Simulation summary

compound, space group, system, functional, remark, result
Cu₂Te₂S, "C2/m, monoclinic", +1.5% biaxial strain in the (001) plane, vdW-DF-cx, -, average DOS within approximately ±0.2 eV of the Fermi level 0.462 states/eV per atom; strain energy 1.155 meV per atom; direction-averaged in-plane stress σip (positive for tension) 0.368 GPa
Pm-3m LaAlO3(110) on Pm-3m TlCl(110), -, -, r2SCAN+rVV10 with HSE06 band edges, -, valence band offset Ev(LaAlO₃) − Ev(TlCl) -0.73 eV; conduction band offset Ec(LaAlO₃) − Ec(TlCl) 1.87 eV
AuPt₂Zr, "I4/mmm, tetragonal", -, DFT (r2SCAN), -, VLT (10 nm film) 19 %; bandwidth of hyperbolic dispersion 0.16 eV; interband ε2 averaged over 800–2500 nm 7.4
Cs₂GeF₆ (110) [Fm3̄m] with an Y₃Al₅O₁₂ (110) [Ia3̄d] overlayer, -, -, r2SCAN+rVV10, -, shortest nearest-neighbor distance across the interface 1.85 Å
VSiTe, "P4/nmm, tetragonal", -, r2SCAN + SOC, -, magnetocrystalline anisotropy constant 0.59 MJ/m³
Al₅CoY, "P4/mmm, tetragonal", -, DFT (r2SCAN), -, lattice parameter a 4.181 Å; cell parameter along the c axis 6.834 Å
C₆H₁₂N₂PdS₄, "P1̄, triclinic", "-3% biaxial strain in the (100) plane, other dimensions held", r2SCAN+rVV10, doubtful, CBM effective mass 5.97 m_0
Mg₂CaAs₂, "P3̄m1, trigonal", "Pr atom occupying a Ca lattice site (Pr_Ca), in the growth that favours it most", r2SCAN with HSE06 band edges, -, formation energy (EF = Eg/2) -0.21 eV